Calculated properties

C16H12CuN4O4 [C2/c] by r2SCAN+rVV10 → total magnetic moment per atom 0.0 Bohr magnetons per atom
Fr3RbHg2F9 [P-3m1] by r2SCAN meta-GGA → total magnetic moment per atom 0.1 Bohr magnetons per atom
MnSb4 [C2/m] by r2SCAN+rVV10 → total magnetic moment per atom 0.0 Bohr magnetons per atom
Cs3Ac2PaTe6 [C2/m] by r2SCAN+rVV10 → total magnetic moment per atom 0.0 Bohr magnetons per atom
ZnSiBi2 [P-4m2] by r2SCAN+rVV10 → total magnetic moment per atom 0.0 Bohr magnetons per atom
Ti4Co3Rh [R-3m] by r2SCAN meta-GGA → total magnetic moment per atom 0.4 Bohr magnetons per atom
VPdCuP2 [C2/m] by r2SCAN+rVV10 → total magnetic moment per atom 0.0 Bohr magnetons per atom
PtNi7 [P-6m2], on the lattice of CoNi7 by HSE06 hybrid DFT → total magnetic moment per atom 0.7 Bohr magnetons per atom
CoAlF6 [P-1] by r2SCAN+U → total magnetic moment per atom 0.0 Bohr magnetons per atom
6H-perovskite Ba3BiIr2O9 by r2SCAN meta-GGA → total magnetic moment per atom 0.0 Bohr magnetons per atom
K3NiCl6 [P4/mnc] by r2SCAN+U+rVV10 → total magnetic moment per atom 0.1 Bohr magnetons per atom
HfTi2Ir [Immm] by r2SCAN meta-GGA → total magnetic moment per atom 0.0 Bohr magnetons per atom
NdTe, slab cut parallel to the (001) plane, ≈10-Å-thick layer by DFT (PBEsol) → total magnetic moment per atom 1.9 Bohr magnetons per atom
V7W2Mo2 [C2/m] by r2SCAN meta-GGA → total magnetic moment per atom 0.1 Bohr magnetons per atom
EuCdB5O10 [P21/c] by r2SCAN meta-GGA → total magnetic moment per atom 0.4 Bohr magnetons per atom
(101) MoCo8 surface [I4/mmm], thickness t = 12.7 Å by DFT (PBEsol) (remark: doubtful) → total magnetic moment per atom 1.1 Bohr magnetons per atom
VIn17Al18P36 [Pm] by DFT (PBEsol) (remark: the magnetic order is undecided) → total magnetic moment per atom 0.0 Bohr magnetons per atom
Ag2MnTeO6 [P-31c] by r2SCAN+U+rVV10 (remark: the magnetic order is undecided) → total magnetic moment per atom 0.0 Bohr magnetons per atom
V2S3Se [P3m1], at the lattice parameters of Cr2S3Se by r2SCAN+rVV10 → total magnetic moment per atom 0.3 Bohr magnetons per atom
YSc2 [Cm] by r2SCAN meta-GGA → total magnetic moment per atom 0.7 Bohr magnetons per atom
Cs3NaMnCl6 [R-3c] by r2SCAN+U+rVV10 → total magnetic moment per atom 0.0 Bohr magnetons per atom
ZnAl3As3S [Pmn21] by HSEsol → total magnetic moment per atom 0.0 Bohr magnetons per atom
Ba4PtAg [C2/c] by r2SCAN+rVV10 → total magnetic moment per atom 0.1 Bohr magnetons per atom
Rb2RhO4 [C2/m] by r2SCAN meta-GGA → total magnetic moment per atom 0.0 Bohr magnetons per atom
Cs2Ir5O10 [C2/m] by r2SCAN meta-GGA (remark: the magnetic order is undecided) → total magnetic moment per atom 0.0 Bohr magnetons per atom
Li3MnPu2Se6 [C2/m] by r2SCAN meta-GGA → total magnetic moment per atom 1.2 Bohr magnetons per atom
Na2MnSnS4 [C2] by r2SCAN+rVV10 → total magnetic moment per atom 0.0 Bohr magnetons per atom
Ni8FeS8 [Fm-3m] by r2SCAN meta-GGA → total magnetic moment per atom 0.0 Bohr magnetons per atom
BaGa2Te2Se2 [Cccm] by r2SCAN+rVV10 → total magnetic moment per atom 0.0 Bohr magnetons per atom
Fe3V2O8 [Cmc21] by r2SCAN+U → total magnetic moment per atom 0.5 Bohr magnetons per atom
FeCoNi14 [Amm2] by DFT (PBEsol) → total magnetic moment per atom 0.8 Bohr magnetons per atom
U2Pd2Sn [P4/mbm] by r2SCAN meta-GGA → total magnetic moment per atom 0.0 Bohr magnetons per atom